First-principles data

Mo3PtS7Te [Pm, No. 6] / optPBE-vdW / unit cell volume (12 atoms): 250.2 Å³ / volume per atom: 20.85 Å³
ZnSnN2 [P-6m2, No. 187] / RPBE+D3 / unit cell volume: 60.24 Å³ / number of formula units Z: 1 / volume per atom: 15.06 Å³
LuUSi [P4/nmm, No. 129] / r²SCAN / unit cell volume: 126.7 Å³ / number of formula units Z: 2
Nb2Cu2B [P-1, No. 2] / r²SCAN / unit cell volume: 1026 Å³ / number of formula units Z: 16
Sc3RhN [P4/nmm, No. 129] / r²SCAN / unit cell volume: 320.8 Å³ / number of formula units Z: 4
Al2Ga4As3Sb3 [P3m1, No. 156] / LDA / unit cell volume: 301.2 Å³ / number of formula units Z: 1
HfTiO4 [P21, No. 4] / PBEsol / unit cell volume: 124.9 Å³ / number of atoms in the cell: 12
LiCaCuGeSe4 [I-4, No. 82] / r²SCAN / unit cell volume (Z = 2): 374.1 Å³
ZrAuRh [I4mm, No. 107] / PBEsol / unit cell volume: 102.9 Å³ / number of atoms in the cell: 6
Y3HfN4 [Cmmm] / r²SCAN / unit cell volume: 219.0 Å³ / number of formula units Z: 2 / volume per atom: 13.69 Å³
full-Heusler ScPd2Sn / PBEsol / unit cell volume (16 atoms): 273.7 Å³
BaTl2 [P63/mmc] / PBE+D3(BJ) / unit cell volume (6 atoms): 203.0 Å³